Simulation summary

DFT-r2SCAN run on orthorhombic YRhSn2 [Cmcm] finished: unit cell volume (Z = 4) = 347.8 Å³
PET-MAD-S 1.6 (machine-learned potential) run on orthorhombic Mn2B [Fddd] finished: conventional cell volume = 414.4 Å³, number of atoms in the cell = 48
DFT-PBEsol run on Co2NiAl2 [I4mm] finished: volume of the conventional unit cell = 112.0 Å³, number of atoms in the cell = 10
MACE-MPA-0 (machine-learned potential) run on cubic PbCaHfZrO6 [F-43m] finished: cell volume (Z = 4) = 575.3 Å³
DFT-PBE run on monoclinic Ru2GaP [P21] finished: conventional cell volume = 111.8 Å³, number of formula units Z = 2, volume per atom = 13.98 Å³
DFT-HSE06 run on Ba2MgH6 [P-3m1] finished: cell volume = 125.7 Å³, number of atoms in the cell = 9
SevenNet-l3i5 (machine-learned potential) run on monoclinic Mg5CdS6 [C2/m] finished: volume of the conventional unit cell = 442.8 Å³, number of formula units Z = 2
DFT-r2SCAN run on CaNi2P4 [I4/mmm] finished: cell volume (Z = 2) = 228.8 Å³, volume per atom = 16.34 Å³